{"compound": "GaV4N3", "space_group": "P63/mmc", "system": "spin-orbit: if heavy", "method": "r²SCAN with the coupling to phonons", "Sommerfeld coefficient γ in r2SCAN, with any correction for spin-orbit coupling [mJ/(mol K²)]": 17.83}